DFT results

formula  functional  ΔE<sub>v</sub> (SiSe<sub>2</sub> relative to MgAl<sub>2</sub>O<sub>4</sub>) [eV]  ΔE<sub>c</sub> (SiSe<sub>2</sub> relative to MgAl<sub>2</sub>O<sub>4</sub>) [eV]
orthorhombic SiSe<sub>2</sub>(100)/cubic MgAl<sub>2</sub>O<sub>4</sub>(111) junction, lattice match 2  r²SCAN+rVV10 with HSE06 band edges  -0.657  -5.27